Fe<sub>3</sub>Al<sub>4</sub> (I4/mmm)
functional: HISS
net moment per formula unit: 6.59 μB

Pd2SnRuTe6 (Pm)
functional: r2SCAN+rVV10
net moment per formula unit: 0.00 μB

EuMgRh (P-62m)
functional: r2SCAN meta-GGA
net moment per formula unit: 6.95 μB

LaZnSbO (R-3m)
functional: HSE06 hybrid DFT
net moment per formula unit: 0.00 μB

Heusler Co<sub>2</sub>TiAl
functional: LAK
remark: in its own antiferromagnetic order
net moment per formula unit: 0.00 μB

Cu<sub>2</sub>MnGaSe<sub>4</sub> (I-4)
functional: GGA-PBEsol
net moment per formula unit: 4.02 μB

NbCoGe (Pnma)
functional: GGA-PBEsol
net moment per formula unit: 0.00 μB

Pd<sub>5</sub>SnP (P4/mmm)
functional: r2SCAN meta-GGA
net moment per formula unit: 0.00 μB

Tl3Ba3HfIrTa4O18 (P-3m1)
functional: r2SCAN meta-GGA
net moment per formula unit: 0.00 μB

NiRhPdGa (F-43m)
functional: r2SCAN meta-GGA
net moment per formula unit: 1.1 μB

Fe<sub>2</sub>Pt<sub>3</sub>Cu<sub>2</sub> (C2/m)
functional: HSE06 hybrid DFT
remark: another spin order may be lower
net moment per formula unit: 7.58 μB

PbMgO<sub>3</sub> (R3c)
functional: HSE06 hybrid DFT
net moment per formula unit: 0.00 μB

InZrSbO6 (P2)
functional: r2SCAN+rVV10
net moment per formula unit: 0.00 μB

Hf<sub>2</sub>(PO<sub>4</sub>)<sub>2</sub>(SO<sub>4</sub>) (Pc)
functional: r2SCAN+rVV10
net moment per formula unit: 0.00 μB

Na<sub>4</sub>O(SO<sub>4</sub>) (I-4)
functional: r2SCAN meta-GGA
net moment per formula unit: 0.00 μB

Ag<sub>3</sub>VSe<sub>4</sub> (Imm2)
functional: r2SCAN meta-GGA
remark: another spin order may be lower
net moment per formula unit: 0.54 μB

Ba<sub>6</sub>PbGe<sub>2</sub> (P-62m)
functional: r2SCAN+rVV10
net moment per formula unit: 0.00 μB

GdTe3 (Cmcm)
functional: r2SCAN+rVV10
net moment per formula unit: 0.00 μB

CaPb<sub>2</sub>TeO<sub>6</sub> (P2<sub>1</sub>/c)
functional: r2SCAN+rVV10
net moment per formula unit: 0.00 μB

Sr<sub>2</sub>Mg<sub>15</sub>Hg<sub>2</sub> (R-3m)
functional: r2SCAN meta-GGA
net moment per formula unit: 0.00 μB

Zn6Ba5Li5K6RbGeF36 (No. 8)
functional: r2SCAN0
net moment per formula unit: 0.00 μB

Sr<sub>2</sub>SBr<sub>2</sub> (P-3m1)
functional: optB86b-vdW
net moment per formula unit: 0.00 μB

Na2CuSbS4 (Pmm2)
functional: r2SCAN meta-GGA
remark: another spin order may be lower
net moment per formula unit: 0.98 μB

KBi2CuS4 (Cmc21)
functional: r2SCAN meta-GGA
net moment per formula unit: 0.00 μB